First-principles data

formula; symmetry; functional; result
trigonal C₂GeSi₉; P3m1; r2SCAN meta-GGA; "unit-cell volume 204.3 Å³; number of formula units Z 1"
orthorhombic UCo₂Ni₂Sn intermetallic; Imm2; PET-OMat-S (machine-learned potential); unit-cell volume (12 atoms) 170.9 Å³
tetragonal strontium manganese platinum oxide Sr₂MnPtO₆; I4/m; r²SCAN+U; unit-cell volume (20 atoms) 236.8 Å³
Li2NbBiO6; R-3; r²SCANh; unit-cell volume (hexagonal axes, 30 atoms) 331.5 Å³
sulvanite Cu3NbSe4; P-43m; rev-vdW-DF2; "unit-cell volume 179.5 Å³; number of atoms in the cell 8"
orthorhombic niobium tungsten molybdenum selenide NbWMo₂Se₈; Imm2; GFN1-xTB (tight binding); unit-cell volume (24 atoms) 454.1 Å³
monoclinic indium tin tantalum sulfide In₄Sn₃Ta₃S₂₀; Pm; r2SCAN meta-GGA; unit-cell volume (Z = 1) 723.9 Å³
tetragonal lithium lanthanum iridium germanide LiLa₂Ir₄Ge₃; P4̄m2; r2SCAN meta-GGA; unit-cell volume (Z = 1) 184.1 Å³
tetragonal rubidium zinc tin telluride Rb₂ZnSnTe₄; I4̄2m; r2SCAN meta-GGA; "unit-cell volume (16 atoms) 576.0 Å³; volume per atom 36.00 Å³"
Sr2Ir2In3Sn; Cm; r2SCAN meta-GGA; "unit-cell volume 389.1 Å³; number of formula units Z 2"
1T-TiS2; P-3m1; vdW-DF3-opt2; unit-cell volume (3 atoms) 55.71 Å³
tetragonal tin cadmium selenide SnCdSe₂; P4mm; rev-vdW-DF2; unit-cell volume (Z = 1) 108.5 Å³
antiperovskite Ca₃SnO; Pm3̄m; r2SCAN meta-GGA; "unit-cell volume 112.6 Å³; number of formula units Z 1"
tetragonal V₃Mo₂Pd intermetallic; P4/mmm; r2SCAN meta-GGA; "unit-cell volume 86.08 Å³; number of formula units Z 1; volume per atom 14.35 Å³"
hexagonal Ti₆CuAl intermetallic; P6̄m2; r2SCAN meta-GGA; unit-cell volume (Z = 1) 129.4 Å³
monoclinic TiPtS₂Te₂; P2/m; vdW-DF-cx; unit-cell volume (Z = 1) 132.4 Å³
rhombohedral Ge₃Si; R3m; PW91; unit-cell volume (hexagonal axes, 12 atoms) 276.9 Å³
hexagonal Cu₅In intermetallic; P6̄2m; HISS; "unit-cell volume 80.59 Å³; number of formula units Z 1"
hawleyite (CdS); -; DFT-LDA; "unit-cell volume 189.2 Å³; number of formula units Z 4"
monoclinic tin telluride Sn₂Te₅; C2/m; r2SCAN meta-GGA; "unit-cell volume 515.8 Å³; number of formula units Z 2"
tetragonal tantalum vanadium selenide TaVSe₅; I4mm; rev-vdW-DF2; "unit-cell volume 519.6 Å³; number of formula units Z 2"
monoclinic rubidium actinium yttrium telluride Rb₂AcYTe₄; P2/m; TM; unit-cell volume (8 atoms) 316.3 Å³
monoclinic copper silver cadmium iodide Cu₃AgCd₂I₈; C2; HSE06 hybrid DFT; unit-cell volume (Z = 2) 998.2 Å³
orthorhombic AlNiCu₂ intermetallic; Pmm2; BLYP; "unit-cell volume 50.63 Å³; number of formula units Z 1"
tetragonal Ba₄Zn intermetallic; I4/m; vdW-DF3-opt1; "unit-cell volume 455.6 Å³; number of atoms in the cell 10"
In2GaBP4; Pmm2; r²SCAN+SOC; "unit-cell volume 162.8 Å³; number of formula units Z 1"
orthorhombic calcium cadmium oxide Ca₂CdO₃; Immm; r2SCAN meta-GGA; "unit-cell volume (12 atoms) 163.3 Å³; volume per atom 13.61 Å³"
tetragonal Mg₈PdIn₂ intermetallic; I4/mmm; r2SCAN meta-GGA; unit-cell volume (22 atoms) 473.2 Å³
tetragonal Zr₃AuZn₂ intermetallic; P4/mmm; SevenNet-l3i5 (machine-learned potential); "unit-cell volume 116.4 Å³; number of formula units Z 1; volume per atom 19.39 Å³"
NaAg2Tl3S6; C2/m; HSE06 hybrid DFT; "unit-cell volume 517.6 Å³; number of formula units Z 2"
TaW3Cu2; Cmmm; optPBE-vdW; "unit-cell volume 184.8 Å³; number of formula units Z 2"
Hf2IrCu; Fm-3m; r²SCAN+rVV10; "unit-cell volume 271.1 Å³; number of atoms in the cell 16"